Crystal & Space group & Method & Result \\
\hline
CuVGe$_{2}$ & P4/nmm & r2SCAN & interband ε2 (0.5 eV) 29; interband ε2 (0.75 eV) 31; interband ε2 (1 eV) 24; interband ε2 (1.25 eV) 28; interband ε2 (1.5 eV) 36; interband ε2 (2 eV) 29 \\
La6Ge2VS14 & P3 & r2SCAN & magnetic moment 0.00 μB/atom \\
Fm-3m Li2Se(110) on F-43m ScNiSb(110) & - & r²SCAN+rVV10 with HSE06 band edges & valence offset (film less substrate) -3.21 eV; conduction offset (film less substrate) 0.110 eV \\
Pt$_{5}$RhSc$_{4}$ & C2/m & r2SCAN & mean Bader charge (Sc) 1.66 e; mean Bader charge (Rh) -0.78 e; mean Bader charge (Pt) -1.17 e \\